First-principles data

- Zn₄Hg₂S₃Te₃ (P3m1, trigonal): LAK (remark: doubtful: it includes the strain energy of another functional's geometry) ΔEf -0.48 eV/atom
- SiGeCl₄ (Pmn2₁, orthorhombic): DFT-LDA ΔEf -1.02 eV/atom
- Al₄CuPdSc₂ (Amm2, orthorhombic): PET-MAD-S 1.6 (machine-learned potential) ΔEf -0.65 eV/atom
- VTiTa₄O₁₂ (Cm, monoclinic): r²SCAN ΔEf -3.02 eV/atom
- Bi₂K₃CsO₅ (Cm, monoclinic): r²SCAN ΔEf -1.46 eV/atom
- C₁₀H₆F₂AuI₄N₂ (P1̄, triclinic): rev-vdW-DF2 (remark: doubtful: it includes the strain energy of another functional's geometry) ΔEf -0.05 eV/atom
- CrY₂LiO₆ (P2₁/c, monoclinic): r2SCAN+U ΔEf -2.96 eV/atom
- Y₂NBi (P4/nmm, tetragonal): rMS-RPBEl ΔEf -1.28 eV/atom
- In₂CO (R3̄m, rhombohedral): DFT-LDA ΔEf -0.13 eV/atom
- PtSe (P4₂/m, tetragonal): r²SCAN ΔEf -0.38 eV/atom
- Sn₃InBa₂ (Fmmm, orthorhombic): r²SCAN ΔEf -0.61 eV/atom
- LiMgSr₂ (P4mm, tetragonal): rVV10 ΔEf -0.01 eV/atom
- CaSiTeO6 (P312): r²SCAN ΔEf -2.31 eV/atom
- HgPb₂Se₂Te (Cm, monoclinic): WC ΔEf -0.39 eV/atom
- Rh₄MgCa₂As₃ (P4̄m2, tetragonal): r²SCAN ΔEf -0.84 eV/atom
- In₉Mg₂Sr (P4/mmm, tetragonal): r²SCAN ΔEf -0.17 eV/atom